Simulation summary

hexagonal BiPd in No. 194, neutral vacancy on the Pd sublattice (V_Pd), Pd-rich conditions | r2SCAN | formation energy before geometry optimization 0.84 eV | change in net magnetic moment 0.0 Bohr magnetons